Computed values

| Formula | Space group | Theory | Remark | Total spin moment [μB/formula unit] |
|---|---|---|---|---|
| NbMn3Pd12 | P4/mmm | r2SCAN | - | 14.19 |
| rhombohedral Li5ZnAlSn | R3m | r2SCAN | - | 0.00 |
| rhombohedral Mn3HgS2Se2 | R3m | HSE06 | not the ground state | 15.00 |
| Rb2AcNpTe4 | P2/m | r²SCAN+rVV10 | - | 0.00 |
| rhombohedral Ba24Nb15O60(SeO4) | R3m | r2SCAN | the magnetic order is undecided | 1.00 |
| triclinic Ge2N | P-1 | r2SCAN | - | 0.00 |
| hexagonal YNbB4 | P6/mmm | r2SCAN | - | 0.00 |
| low cristobalite (SiO2) | - | HSE06 | - | 0.00 |